CuZn8Ta15N32 (P1) by r²SCAN => largest atomic moment 0.34 μB, magnetisation 0.04 T
Zr3N2 (R-3m) by r²SCAN => resistivity times mean free path along worst axis 26.4 ×10⁻¹⁶ Ω m²
Cs2CuAsO4 (P2_1/m) by r²SCAN shifted to the HSE06 gap => refractive index at long wavelengths 1.72, electronic permittivity 2.96, refractive index at 589 nm 1.75, birefringence at long wavelengths 0.046, birefringence at 589 nm 0.060, Abbe number 33
LiScSi2O6 pyroxene (C2/c) by r²SCAN => energy of formation -3.17 eV per atom